DFT results

Task: estimate the r2SCAN+rVV10 with HSE06 band edges result for InGa₃N₄(010) [Cm] [wurtzite (11-20)] covered by MgBe₂N₂(0001) [P3̄m1].
Answer: valence offset (film less substrate) 0.11 eV and conduction offset (film less substrate) 3.35 eV

Q: What does PBEsol+DMFT give for Pd₂Ni (I4/mmm) (+3% strain applied along the [001] axis)?
A: The largest lasting moment of a d shell in the paramagnet is 0.739 μB and the largest instantaneous moment of a d shell is 1.062 μB.

Q: What does HSE06 hybrid DFT give for Ba4MgS5 (R-3m) (remark: without LO-TO splitting)?
A: The highest zone-center phonon frequency is 292 cm-1.

Task: estimate the r2SCAN meta-GGA result for LaNi₂Si₂ (P4/nmm).
Answer: mean interband ε2 from 800 to 2500 nm 28

Task: estimate the r2SCAN meta-GGA result for Sc₃SnCN (P3̄m1).
Answer: net spin moment (with spin-orbit coupling) 0.14 μB per formula unit

Q: What does r2SCAN+rVV10 give for SrCaP₂ (P6̄2m) (calculated at 600 K)?
A: The frequency below which heat is carried (50%) is 62 cm-1 and the frequency below which heat is carried (90%) is 163 cm-1.

Task: estimate the r2SCAN with HSE06's shift result for amorphous SiBOxNy (Si:B = 90:10, O:N = 15:85) (remark: a learned potential made the glass).
Answer: theoretical Tauc gap 4.239 eV and refractive index at 633 nm 1.971

Task: estimate the r2SCAN meta-GGA result for K₃BiO₄ (P1̄).
Answer: elastic constant (C24) 1.5 GPa, elastic constant (C25) 1.8 GPa, elastic constant (C26) 1.7 GPa, elastic constant (C34) 3.0 GPa, elastic constant (C35) 8.4 GPa and elastic constant (C36) -1.8 GPa

Task: estimate the r2SCAN+rVV10 and r2SCAN result for InS (R3m) (remark: signs depend on the cell's orientation).
Answer: piezoelectric stress coefficient (e15) 0.04 C/m², piezoelectric stress coefficient (e22) 0.00 C/m², piezoelectric stress coefficient (e31) 0.03 C/m² and piezoelectric stress coefficient (e33) -0.02 C/m²

Task: estimate the rVV10 result for TaV₅Se₄ (Cmmm).
Answer: volume 18 Å³/atom

Task: estimate the r2SCAN+rVV10 result for CuScCl₄ (C2/c).
Answer: nearest neighbours (Cu–Cl) 2.14 Å and nearest neighbours (Sc–Cl) 2.44 Å

Q: What does r2SCAN+rVV10 give for Rb₂CdU₂Se₆ (C2/m)?
A: The volume is 32 Å³/atom.

Q: What does r2SCAN meta-GGA give for ZrIrIn5 (P4/mmm)?
A: The mean interband ε2 from 800 to 2500 nm is 24.

Task: estimate the r2SCAN+U result for YMnCrO5 (P21/c).
Answer: field gradient Vzz (Cr) -5.60 ×10²¹ V/m², field gradient's asymmetry (Cr) 0.82, quadrupole coupling size (Cr) 20.3 MHz and highest NQR line (Cr) 11.2 MHz

In experiments on Sm2O3 (cubic, Ia-3), the band gap is 5.0 eV.
Q: What does r2SCAN+rVV10 give for Sm₂O₃ (Immm) (remark: 4f levels left out)?
A: The theoretical band gap is 3.6 eV.

Task: estimate the HSE06 hybrid DFT result for conduction electrons in fergusonite HoNbO₄.
Answer: Seebeck coefficient at 600 K (doping 1e+18 per cm³) -758 μV/K, Seebeck coefficient at 600 K (doping 1e+19 per cm³) -560 μV/K, Seebeck coefficient at 600 K (doping 1e+20 per cm³) -363 μV/K and Seebeck coefficient at 600 K (doping 1e+21 per cm³) -177 μV/K